Crystal & Space group & Theory & Result \\
\hline
Si5Ge3Sn2 & No. 160 & rVV10 & cell volume V (hexagonal axes) 746.1 Å³; number of formula units Z 3; volume per atom 24.87 Å³ \\
In2AlSb3 & No. 156 & DFT-LDA & unit cell volume 382.3 Å³; number of atoms in the cell 12; volume per atom 31.86 Å³ \\
ZnGaAsS & Pmm2 & r2SCAN+rVV10 & unit-cell volume (4 atoms) 84.40 Å³ \\
CdZnSe2 & No. 115 & GGA-PBEsol & volume of the conventional unit cell (4 atoms) 100.7 Å³ \\
Sc6Si2GeSe3 & C2/m & r²SCAN & unit cell volume (Z = 2) 497.4 Å³ \\
Cu3PS4 (copper(I) tetrathiophosphate) & No. 6 & GGA-PBEsol & unit cell volume (8 atoms) 136.1 Å³ \\
Zr2Co3NiSi4 & No. 115 & PET-OMat-S (machine-learned potential) & volume of the unit cell 136.1 Å³; number of atoms in the cell 10 \\
KHf2N3 & P-3m1 & DFT-LDA & cell volume V (Z = 1) 79.78 Å³ \\
BeHg3Te3S & No. 160 & optB88-vdW & conventional cell volume (hexagonal axes) 721.9 Å³; number of atoms in the cell 24 \\
InTaF3 & No. 1 & r²SCAN & cell volume V 1477 Å³; number of formula units Z 16; volume per atom 18.46 Å³ \\
NiS (nickel monosulfide) & No. 129 & PBE+D3(BJ) & unit cell volume 62.24 Å³; number of atoms in the cell 4 \\
MnFeCo6 & Amm2 & r2SCAN+rVV10 & volume of the conventional unit cell 180.0 Å³; number of atoms in the cell 16 \\